| Formula | Space group | Method | Result |
|---|---|---|---|
| Y2ScInN4 | Pmm2 | HSE06 | conventional cell volume 105.8 Å³; number of formula units Z 1 |
| hexagonal sodium arsenide Na3As | No. 194 | GGA-PBEsol | cell volume V 197.7 Å³; number of formula units Z 2 |